Calculated properties

Task: estimate the r2SCAN with HSE06's shift result for non-crystalline Ge$_{27}$As$_{20}$Te$_{53}$ (at.%) (remark: a learned potential made the glass; this method failed a lab check: Tauc gap, between like materials).
Answer: theoretical Tauc gap 0.523 eV

Task: estimate the r2SCAN with HSE06's shift result for amorphous Hf45Mg39Zr16 oxynitride with 7% N (remark: a learned potential made the glass).
Answer: theoretical Tauc gap 4.555 eV and refractive index at 633 nm 2.016

Task: estimate the r2SCAN with HSE06's shift result for non-crystalline (Al$_{2}$O$_{3}$)$_{0.417}$(Y$_{2}$O$_{3}$)$_{0.322}$(HfO$_{2}$)$_{0.261}$ (remark: a learned potential made the glass).
Answer: theoretical Tauc gap 5.816 eV and refractive index at 633 nm 1.873

Q: What does r2SCAN with HSE06's shift give for non-crystalline Ge$_{32}$Te$_{20}$S$_{48}$ (at.%) (remark: a learned potential made the glass; this method failed a lab check: Tauc gap, between like materials)?
A: The theoretical Tauc gap is 1.20 eV.

Q: What does r2SCAN with HSE06's shift give for non-crystalline ZrO$_{2}$-HfO$_{2}$ (molar ratio 91:9) (remark: a learned potential made the glass)?
A: The theoretical Tauc gap is 5.072 eV and the refractive index at 633 nm is 2.221.

Task: estimate the r2SCAN with HSE06's shift result for amorphous AlLiOx (Al:Li = 66:34) (remark: a learned potential made the glass).
Answer: theoretical Tauc gap 5.616 eV and refractive index at 633 nm 1.628